| Crystal | Symmetry | System | Functional | Formation energy [eV per atom] |
|---|---|---|---|---|
| monoclinic rhodium orthovanadate (RhVO4) | P2/c | ISPIN = 1 | r2SCAN+U | -1.8 |
| Ag6BiF12 | P-1 | - | r²SCAN | -1.5 |
| HfTa2Se6 | C2/m | - | r2SCAN+rVV10 | -1.1 |
| TiAg2 | P6/mmm | - | PET-OMAD-S (machine-learned potential) | 0.0 |
| V8W3Al | R3m | - | r²SCAN | 0.0 |
| orthorhombic Bi1 Lu1 O7 Ru2 | Imma | - | r²SCAN | -1.8 |
| SrVO2(PO4) | P21/c | - | r²SCAN | -2.8 |
| tetragonal K3 N1 O3 | I4cm | - | r²SCAN | -1.1 |